Simulation summary

1. orthorhombic lanthanum monogermanide (LaGe) [Pnma], (010) surface plane: r²SCAN+rVV10 work function Φ 2.94 eV